[r2SCAN meta-GGA] Ta3NbAs4Se4 (Pm): volume of the unit cell = 232.1 Å³, number of atoms in the cell = 12